Simulation summary

Calculations on AgPbCuTe₃ in P2₁/m, no. 11 with r²SCAN+rVV10 yield a volumetric mass density of 7.70 g/cm3, an energy relative to the most stable decomposition products of 84 meV/atom, an atomisation energy per atom of 3.11 eV per atom and a DOS at EF of 0.19 per eV per atom.